Simulation summary

| Crystal | Symmetry | System | Method | Defect formation energy at mid-gap under the most favorable growth conditions [eV] | Energy to form the interstitial from its elemental reservoir at a mid-gap Fermi level [eV] |
|---|---|---|---|---|---|
| Bi2GeS4 | R-3m | Co_i center | the study of a defect (r2SCAN+rVV10, against HSE06's band edges) | 1.10 | 0.23 |